Simulation summary

With DFT (r2SCAN), we obtain for CaMgZn17 [R3m] an enthalpy of formation of -0.11 eV/atom.